PBE gives orthorhombic Rh2Co2Pb5 (No. 69) a volume of the conventional unit cell (Z = 8) of 1489 Å³.

r2SCAN+D3(BJ)-ATM predicts that monoclinic Zr2Te4SeS (No. 6) has a unit cell volume (8 atoms) of 218.8 Å³.

PBEsol gives tetragonal VRu2Ga (No. 131) a unit-cell volume (Z = 4) of 212.0 Å³ and a volume per atom of 13.25 Å³.

BEEF-vdW gives NbPt3 (P21/m) a cell volume (Z = 4) of 258.4 Å³.

r2SCAN+U gives monoclinic Ni15PdSi8O32 (No. 12) a volume of the conventional unit cell (Z = 2) of 1058 Å³.

r²SCAN gives cubic ZrHg3 (No. 221) a unit cell volume (Z = 1) of 85.68 Å³.

vdW-DF-cx gives delta-titanium nitride a unit-cell volume of 75.48 Å³ and a number of formula units Z of 4.

PBEsol predicts that orthorhombic Pb8S3Se5 (No. 25) has a unit cell volume of 438.6 Å³ and a number of formula units Z of 1.

r²SCAN predicts that orthorhombic Cs2RbHgF5 (No. 38) has a conventional cell volume of 415.8 Å³ and a number of formula units Z of 2.

r²SCAN gives orthorhombic Cu4Te5Se (No. 59) a unit cell volume of 480.0 Å³ and a number of formula units Z of 2.

PBEsol predicts that monoclinic BaSrIn4O8 (No. 6) has a unit cell volume of 211.7 Å³ and a number of formula units Z of 1.

r2SCAN+rVV10 gives monoclinic SrSb2SeF (No. 11) a cell volume V (Z = 2) of 244.0 Å³.

r²SCAN gives orthorhombic TaMoO4 (No. 65) a cell volume (12 atoms) of 142.1 Å³.

PET-MAD-S 1.6+D3(BJ) (machine-learned potential) predicts that Cu3TaSSe3 (R3m) has a volume of the unit cell (hexagonal axes, Z = 3) of 516.7 Å³.

PBEsol predicts that hexagonal TiPtSi (No. 189) has a volume of the conventional unit cell (Z = 3) of 131.4 Å³.

PBEsol predicts that rhombohedral AgSmSe2 (No. 166) has a volume of the unit cell (hexagonal axes) of 279.3 Å³ and a number of atoms in the cell of 12.

SevenNet-0 (machine-learned potential) predicts that monoclinic MgCd5Se3Te3 (No. 6) has a volume of the unit cell of 390.3 Å³ and a number of formula units Z of 1.

WC gives trigonal SrInAlGe2 (No. 156) a volume of the unit cell of 122.8 Å³, a number of atoms in the cell of 5 and a volume per atom of 24.56 Å³.

PBE predicts that orthorhombic NdCr2SiC (No. 63) has a unit-cell volume of 295.2 Å³ and a number of formula units Z of 4.

HSEsol predicts that Rb2I3O8(IO3) (P63) has a unit cell volume of 589.6 Å³ and a number of formula units Z of 2.

CHGNet 0.3.0 (machine-learned potential) predicts that AuCu3-type ScGa3 has a volume of the conventional unit cell (Z = 1) of 70.33 Å³.

r²SCAN predicts that tetragonal SmCuIn2 (No. 139) has a volume of the unit cell (16 atoms) of 352.2 Å³.

r2SCAN+rVV10 predicts that PaSBr3 (C2/m) has a cell volume V of 599.0 Å³ and a number of formula units Z of 4.

vdW-DF2 predicts that trigonal Si4Ge3Sn (No. 156) has a unit cell volume of 201.0 Å³ and a number of formula units Z of 1.

PBEsol gives orthorhombic KPdTe (No. 62) a unit cell volume of 361.3 Å³, a number of formula units Z of 4 and a volume per atom of 30.11 Å³.

r2SCAN+D3(BJ) gives orthorhombic HfSe5 (No. 63) a unit cell volume of 620.1 Å³ and a number of atoms in the cell of 24.

PBEsol+SOC gives zinc-blende ZnSe (No. 216) a cell volume of 179.4 Å³, a number of atoms in the cell of 8 and a volume per atom of 22.43 Å³.

PBEsol gives fcc rhodium a unit-cell volume (4 atoms) of 53.97 Å³ and a volume per atom of 13.49 Å³.

optPBE-vdW gives tetragonal Cd4Cu3 (No. 139) a volume of the conventional unit cell (14 atoms) of 247.3 Å³.

r2SCAN+rVV10 gives rhombohedral AgScSeS (No. 160) a unit-cell volume (hexagonal axes, Z = 3) of 264.5 Å³ and a volume per atom of 22.04 Å³.

r2SCAN+rVV10 predicts that tetragonal HgBe3Te4 (No. 115) has a volume of the conventional unit cell of 201.2 Å³ and a number of atoms in the cell of 8.

HSE06 predicts that RbAg3Te2 (P-3m1) has a unit cell volume of 230.3 Å³ and a number of atoms in the cell of 6.